Formula & Symmetry & Method & DOS within ~0.4 eV of E_F [states/eV per atom] \\
\hline
Zr₃MoRh₂ & P4/mmm & r²SCAN-L & 0.699 \\